Simulation summary

crystal; space group; system; method; result
tantalum chromium aluminum carbide TaCr2AlC2; P63/mmc, No. 194; -; HSE; volume 12.1 Å³/atom
Fe3CoGa; Cm; -; Meep, on r2SCAN; "wire-grid extinction ratio (ER) at λ = 248 nm 21.6 dB; wire-grid polarizer transmittance at 248 nm 44 %"
BaGe2MnS6; C2/c, No. 15; -; r²SCAN; average manganese spin moment with its induced spin polarisation included 5 Bohr magnetons
AlC2NSi2; P3m1, No. 156; temperature: 300, grain: 20; r²SCAN; lattice thermal conductivity along the c axis at 300 K (BTE, r2SCAN) 214.00 W m⁻¹ K⁻¹